Simulation summary

formula & symmetry & functional & result \\
\hline
Ca6SO2I6 & P-31m & r2SCAN+D3(BJ)-ATM & volume of the conventional unit cell (Z = 1) 431.2 Å³ \\
Ti4AuAl3 & P4/mmm, #123 & DFT (PBEsol) & cell volume V (Z = 1) 126.9 Å³ \\
V2Mo13 & P-1, #2 & DFT (r2SCAN) & unit cell volume 229.5 Å³; number of atoms in the cell 15 \\
CoInF3 & Pm-3m, #221 & r2SCAN+U & unit-cell volume (5 atoms) 70.50 Å³; volume per atom 14.10 Å³ \\